B4 Ca2 Pt2 Rh3 (space group Fmmm, orthorhombic) was studied in GGA-PBEsol, where its unit cell volume equals 605.8 Å³, its number of formula units Z equals 4 and its volume per atom equals 13.77 Å³.
Within SevenNet-0 (machine-learned potential), MgZnCo2F10 (space group C2) is found to have a volume of the conventional unit cell of 353.4 Å³ and a number of atoms in the cell of 28.
Within MACE-MPA-0 (machine-learned potential), Ba1 O8 P2 Si1 (space group C2/m, monoclinic) is found to have a unit-cell volume (Z = 2) of 312.7 Å³.
Within r²SCAN+D3(BJ), F1 O1 P1 (space group P2_1, monoclinic) is found to have a unit cell volume of 93.03 Å³ and a number of formula units Z of 2.
Mo5 P3 (space group P2_1/m, monoclinic) was studied in r²SCAN+rVV10, where its volume of the conventional unit cell (32 atoms) equals 458.2 Å³ and its volume per atom equals 14.32 Å³.
B4 C1 Nb2 Sc1 (space group R-3m, rhombohedral) was studied in GGA-PBEsol, where its volume of the conventional unit cell (hexagonal axes) equals 234.5 Å³ and its number of formula units Z equals 3.
Within r²SCAN, CaC2 (space group C2/m) is found to have a cell volume (24 atoms) of 388.1 Å³ and a volume per atom of 16.17 Å³.
Within r²SCAN, Ag1 Na1 Sc2 Se2 Te2 (space group P4/mmm, tetragonal) is found to have a cell volume of 192.1 Å³ and a number of atoms in the cell of 8.
Cd3 O8 Sn5 (space group Fmm2, orthorhombic) was studied in vdW-DF-C09, where its unit cell volume equals 1103 Å³ and its number of atoms in the cell equals 64.
Within vdW-DF2, fcc Ir (space group Fm-3m, cubic) is found to have a unit cell volume (4 atoms) of 63.36 Å³.
Within r²SCAN, MgAl2O4 spinel (space group Fd-3m) is found to have a volume of the conventional unit cell (Z = 8) of 528.1 Å³.
chalcopyrite MgSiN2 (space group I-42d) was studied in HSE, where its unit-cell volume equals 168.1 Å³ and its number of formula units Z equals 4.
Within r²SCAN, Fr2AgInCl6 (space group Fm-3m) is found to have a volume of the conventional unit cell of 1184 Å³ and a number of atoms in the cell of 40.
C4H6Cl10Si4 (space group P-1, triclinic) was studied in PET-OMAD-S+D3(BJ) (machine-learned potential), where its volume of the conventional unit cell (Z = 1) equals 425.1 Å³.
Within r²SCAN, Ba5 Ga2 Mg1 (space group I4/mcm, tetragonal) is found to have a unit cell volume of 1424 Å³ and a number of formula units Z of 4.
Within DFT-LDA, Ag1 La1 Sb2 (space group P4/nmm, tetragonal) is found to have a volume of the conventional unit cell of 202.1 Å³, a number of atoms in the cell of 8 and a volume per atom of 25.27 Å³.
ordered Cd0.5Zn0.5S (space group R3m, rhombohedral) was studied in PET-MAD-S 1.6 (machine-learned potential), where its volume of the conventional unit cell (hexagonal axes) equals 268.4 Å³ and its number of atoms in the cell equals 12.
Within r²SCAN, Ge1 In1 Pd5 (space group P4/mmm, tetragonal) is found to have a unit cell volume of 112.9 Å³ and a number of formula units Z of 1.
SrCaCu4O6 (space group Pmm2) was studied in GGA-PBEsol, where its unit cell volume (12 atoms) equals 151.5 Å³.
CaMg2Bi2 (space group P63/mmc) was studied in r²SCAN+rVV10, where its volume of the conventional unit cell (Z = 2) equals 303.2 Å³.
Gd2O3 (space group Ia-3) was studied in r²SCAN0, where its unit cell volume equals 1254 Å³ and its number of atoms in the cell equals 80.
Within SevenNet-l3i5 (machine-learned potential), CoAu5 (space group P4/mmm) is found to have a volume of the conventional unit cell of 100.9 Å³, a number of formula units Z of 1 and a volume per atom of 16.82 Å³.
Ge2 Pt1 Y1 (space group Cmcm, orthorhombic) was studied in r²SCAN, where its volume of the conventional unit cell equals 312.8 Å³, its number of atoms in the cell equals 16 and its volume per atom equals 19.55 Å³.
Ga4 Ge2 Yb1 (space group I4cm, tetragonal) was studied in r²SCAN, where its conventional cell volume (Z = 4) equals 552.7 Å³.